{"compound": "rhombohedral Cr3 Hf2 V1", "space_group": "R-3m", "method": "r²SCAN", "magnitude of m_s(V) with SOC [μB]": 0.68}